We ran r²SCAN+rVV10 with HSE06 band edges on F-43m BeSe(110) on P-3m1 Ba3MgNb2O9(11-20) and found that its valence band offset E_v(film) − E_v(substrate) is 2.18 eV and its conduction band offset E_c(film) − E_c(substrate) is 1.26 eV.

When electrons in Sr3Ga3N5 (P-1) is calculated with r²SCAN + spin-orbit coupling, the Seebeck coefficient (1e+18 cm⁻³ doping, 600 K) is -398 μV K⁻¹, the Seebeck coefficient (1e+19 cm⁻³ doping, 600 K) is -208 μV K⁻¹ and the Seebeck coefficient (1e+20 cm⁻³ doping, 600 K) is -69 μV K⁻¹.

When Au9Ca2Zn3 (C222) is calculated with DFT-r2SCAN, the L* is 87, the CIE 1976 a* coordinate is -1, the b* is 5 and the C* is 5.

We ran r²SCAN+U on MgMnO3 (Pnma) (300 K) and found that its phonon thermal conductivity in the a direction inside one 100 nm grain is 5.2 W/(m K), its grain-interior phonon thermal conductivity parallel to b at 100 nm grain size is 5.5 W/(m K) and its intragranular κ_lat along the c axis (grain size 100 nm) is 4.7 W/(m K).

We ran DFT-r2SCAN on Ni5VZn2 (I4/mmm) and found that its cell volume per atom is 11.2 Å^3/atom.

When F5Fr2Zn (P4/mmm) (under uniaxial strain of +2% in the [110] direction, other dimensions fixed) is calculated with DFT-HSE06, the lowest Γ-point phonon frequency excluding acoustic modes (imaginary reported as negative) is 37.29 1/cm.

When LuAlB2O6 (R-3) is calculated with DFT-PBEsol, the G_H is 92.27 GPa, the VRH-averaged elastic modulus E is 237.1 GPa, the second-order elastic constant C11 is 388.1 GPa, the second-order elastic constant C12 is 132.9 GPa and the second-order elastic constant C13 is 110.3 GPa.

When Li2NaSe4U (I4/mmm) is calculated with DFT-r2SCAN, the heat of formation is -1.40 eV/atom.